Simulation summary

crystal, symmetry, method, result
PbCo₂Ho₂, "P4/mbm, tetragonal", PBE, conventional cell volume 203.2 Å³; number of atoms in the cell 10
TaZrC₂, "P4/mmm, tetragonal", PBE, conventional cell volume 47.67 Å³; number of formula units Z 1; volume per atom 11.92 Å³
Fe₃Zr₂Si₄, "Cmce, orthorhombic", r2SCAN, conventional cell volume (36 atoms) 496.4 Å³
Nb₂AsP, "Imm2, orthorhombic", SevenNet-0 (machine-learned potential), conventional cell volume 137.3 Å³; number of formula units Z 2
Au₂Ag₃, "Immm, orthorhombic", r2SCAN, conventional cell volume 173.5 Å³; number of atoms in the cell 10; volume per atom 17.35 Å³
Ti₅Se₄, "I4/m, tetragonal", r2SCAN, conventional cell volume (Z = 2) 327.6 Å³; volume per atom 18.20 Å³
Zn₂Ba₄As₃P, "Cm, monoclinic", PET-MAD-S 1.6+D3(BJ) (machine-learned potential), conventional cell volume (20 atoms) 586.1 Å³
ZrSc₂MgO₆, "R3, rhombohedral", PBEsol, "conventional cell volume (hexagonal axes, 30 atoms) 347.0 Å³"